Simulation summary

r2SCAN run on ZnCu3O4 (space group P2/c, monoclinic) finished: heat of formation = -0.90 eV per atom
r2SCAN+rVV10 run on Bi4Ag3La3 (space group I-43d, cubic) finished: heat of formation = -0.76 eV per atom
r2SCAN+rVV10 run on Y4SnS2 (space group Cmcm) finished: heat of formation = -1.64 eV per atom
r2SCAN run on Pt24Mn7Th (space group Pm-3m, cubic) finished: heat of formation = -0.56 eV per atom
r2SCAN+rVV10 run on VSc2Tl3Se6 (space group C2/m, monoclinic) finished: heat of formation = -1.22 eV per atom
MACE-MPA-0 (machine-learned potential) run on BiAlO3 (space group P-3m1, trigonal) finished: heat of formation = -1.80 eV per atom
r2SCAN run on Zn2YCa (space group Fm-3m, cubic) finished: heat of formation = -0.31 eV per atom
r2SCAN run on Sn2CoY3 (space group Pnma, orthorhombic) finished: heat of formation = -0.66 eV per atom
r2SCAN run on Rh5Si3 (space group Pbam, orthorhombic) finished: heat of formation = -0.78 eV per atom
LDA run on GaAlPSb (space group Pmc21, orthorhombic) finished: heat of formation = -0.29 eV per atom
r2SCAN+rVV10 run on MoO0.128S1.872 (space group R3m, rhombohedral), disordered solid solution finished: heat of formation = -1.04 eV per atom
PBEsol run on AlTiC2 (space group P4/mmm, tetragonal) finished: heat of formation = -0.10 eV per atom
r2SCAN run on Cs2MoBr5I (space group I4mm) finished: heat of formation = -1.45 eV per atom
MACE-MPA-0+D3(BJ) (machine-learned potential) run on Zr2SnS3Se3 (space group P3m1, trigonal) finished: heat of formation = -1.16 eV per atom
WC run on HfOs4Zn2Ge (space group P4/mmm) finished: heat of formation = -0.03 eV per atom
PBEsol+D3(BJ) run on ZnSrO2 (space group Cmcm, orthorhombic) (remark: doubtful: it includes the strain energy of another functional's geometry) finished: heat of formation = -2.25 eV per atom
rev-vdW-DF2 run on BiGa2Sb (space group I-42d, tetragonal) finished: heat of formation = -0.04 eV per atom
PBEsol run on IrSi (space group P21/c, monoclinic) finished: heat of formation = -0.70 eV per atom; vs experiment: IrSi (Pnma): formation enthalpy = -133.89 kJ/mol, or -0.69383 eV/atom
r2SCAN run on La2GeSe (space group I41/amd, tetragonal) finished: heat of formation = -1.70 eV per atom
r2SCAN+U run on BaLa4Cu5O12 (space group P4/m) finished: heat of formation = -2.36 eV per atom
r2SCAN+rVV10 run on Zn2Ba3As4 (space group C2/m, monoclinic) finished: heat of formation = -1.06 eV per atom
r2SCAN+rVV10 run on C10H18CuN4O14P4 (space group P-1) finished: heat of formation = -0.84 eV per atom
SevenNet-l3i5+D3(BJ) (machine-learned potential) run on Ca2Zn4S2TeSe3 (space group C2) finished: heat of formation = -0.99 eV per atom
r2SCAN run on Eu5SiO4Cl6 (space group C2/c) finished: heat of formation = -2.98 eV per atom